{"formula": "KYTe₂", "sg": "R-3m", "case": "(10-14)-oriented surface", "xc": "r²SCAN+rVV10", "valence band maximum below the vacuum level [eV]": 4.80}